Crystal & Space group & System & Theory & Result \\
\hline
double perovskite LiBa2ReO6 & Fm-3m & (111) surface & HSE06, with the vacuum from r2SCAN+rVV10 & surface ionisation energy by HSE06 5.52 eV; surface electron affinity by HSE06 2.28 eV \\
monoclinic BiClHgO2 & P2_1/m & (100) face & HSE06, with the vacuum from r2SCAN+rVV10 & surface ionisation energy by HSE06 7.43 eV; surface electron affinity by HSE06 at the most stable face 4.32 eV \\